Computed values

r²SCAN+U run on LiLa₂FeO₆ [R-3, No. 148] finished: volume of the conventional unit cell (hexagonal axes, Z = 3) = 338.1 Å³
DFT (LDA) run on NbWTe₄ [Cm, No. 8] finished: unit cell volume = 298.0 Å³, number of formula units Z = 2, volume per atom = 24.83 Å³
DFT (r2SCAN) run on Ag₃O [P-31m, No. 162] finished: unit-cell volume (8 atoms) = 121.9 Å³
PET-OMat-S+D3(BJ) (machine-learned potential) run on MoSTe [Cm] finished: cell volume V (12 atoms) = 254.0 Å³
PET-OMAD-S (machine-learned potential) run on K3Nb2S11 [C2/c] finished: volume of the unit cell = 3306 Å³, number of formula units Z = 8, volume per atom = 25.83 Å³
DFT (LDA) run on Bi₂Te₅ [C2/m, No. 12] finished: cell volume V (Z = 2) = 488.0 Å³
r²SCAN+rVV10 run on Ba₃SrCu₂Sc₂O₆Te₂ [P4mm, No. 99] finished: volume of the unit cell = 293.3 Å³, number of formula units Z = 1
rigid-ion Morse (force field) run on Ca5Zn2O7 [C2/m] finished: volume of the unit cell (Z = 2) = 347.1 Å³
PET-OMat-S (machine-learned potential) run on Sr₂MnFeO₆ [Fm-3m, No. 225] finished: unit cell volume = 476.5 Å³, number of formula units Z = 4
hybrid DFT (HSE06) run on CrMn₃ [Pm-3m, No. 221] finished: unit cell volume (Z = 1) = 42.14 Å³
PET-OMAD-S (machine-learned potential) run on K₄SnPbSe₂Te₂ [Pm, No. 6] finished: cell volume (10 atoms) = 392.8 Å³, volume per atom = 39.28 Å³
r²SCAN+rVV10 run on Al₂SeS₂ [R-3m, No. 166] finished: volume of the unit cell (hexagonal axes) = 290.9 Å³, number of formula units Z = 3